Calculations on monoclinic RhSeI in P2_1/m, no. 11 with r2SCAN+rVV10 yield an ionization potential (IP) of the isolated layer of 5.42 eV, an E_vac − E_CBM (monolayer) of 4.19 eV, a vertical distance between the top and bottom atoms of a layer of 3.17 Å, a layer-to-layer distance in the crystal of 6.22 Å and a shortest distance between atoms in adjacent layers of 3.87 Å.